Computed values

- beta-tridymite SiO2 (P63/mmc): BKS (force field) unit cell volume (Z = 4) 203.2 Å³
- trigonal Al2SrC2 (#164): r2SCAN unit cell volume (Z = 1) 70.63 Å³